V6Cu3Ag (Amm2), +2% biaxial strain in the (100) plane | r²SCAN | V/N: 13.5 Å³/atom
ordered InAs0.4Sb0.6 (Imm2) | PET-OMat-S (machine-learned potential) | lowest Γ-point phonon frequency excluding acoustic modes (imaginary reported as negative): 31.84 cm^-1
Pd2CuBe (P4/mmm), (101) surface | r²SCAN | work function Φ: 4.54 eV
Mg2ZnIn (Pmmm) | r²SCAN | V/N: 20.1 Å³/atom
CdZnS2 (P-4m2) | r²SCAN | refractive index n⊥ for polarisation normal to c: 2.339 | index of refraction for c-polarized light: 2.356
V5FeIr4 (P4/mmm) | r²SCAN | average Bader volume per V atom: 9.3 Å^3 | average Bader volume per Fe atom: 13.4 Å^3 | average Bader volume per Ir atom: 18.4 Å^3
K3Ag3Bi2 (R-3m) | LDA (remark: without LO-TO splitting) | highest phonon wavenumber at q = 0 (without LO–TO splitting): 199 cm^-1
CaInO2Br (C2/m) | GGA-PBEsol | V/N: 18.7 Å³/atom
ZrMo2O8(20-1) on CdCl2(0001) | r2SCAN+rVV10 | work of separation (WoS): 0.18 J/m^2 | d_min (film–substrate): 2.93 Å | dipole potential step across the interface: 0.10 eV
K3AlP2 (P-1), C replacing P, site 2i at 0.28 0.78 0.86 | HSE | acceptor ionization energy (0/-1): 1.37 eV | (0/-1) level's depth below the conduction band minimum: 0.03 eV
Ba3Sr2Ge2N6 (C2/c), (110) surface | r²SCAN | surface formation energy: 0.71 J/m^2
VMo3S8 (P-6m2), double counting: fixed, bands: r2scan, kelvin: 600 | r2SCAN+DMFT at 600 K with a fixed double counting, paramagnetic | paramagnetic DMFT band gap: 0.0 eV | mass enhancement m*/m from DFT+DMFT: 1.45 | DMFT-calculated electronic heat capacity coefficient per f.u.: 11.6 mJ/(mol K²) | maximum persistent local moment μ_loc (one Cartesian component, paramagnetic DMFT): 0.45 μ_B | largest equal-time local moment ⟨m_z²⟩^(1/2) from dynamical mean-field theory (DMFT): 1.78 μ_B